When Ni2ZrO4 (P4/mmm) is calculated with r2SCAN+U, the conventional cell volume is 75.18 Å³ and the number of formula units Z is 1.

When Sc3BN (Cmcm) is calculated with DFT (r2SCAN), the unit cell volume (20 atoms) is 293.8 Å³.

When rock-salt CsH (Fm-3m) is calculated with DFT (r2SCAN), the unit cell volume (Z = 4) is 259.2 Å³.

We ran DFT (r2SCAN) on Pt4Ni (I4/m) and found that its cell volume V (10 atoms) is 145.5 Å³.

We ran DFT (r2SCAN) on CaMgGe (Pnma) and found that its unit-cell volume is 277.3 Å³ and its number of formula units Z is 4.

We ran DFT-PBE on AlRh2 (I4/mmm) and found that its volume of the unit cell (6 atoms) is 83.15 Å³ and its volume per atom is 13.86 Å³.

When Ga3B2NP4 (R3m) is calculated with DFT (LDA), the cell volume V (hexagonal axes) is 434.6 Å³ and the number of formula units Z is 3.

We ran SCAN on RbMgBi (P4/nmm) and found that its cell volume V (Z = 2) is 215.3 Å³.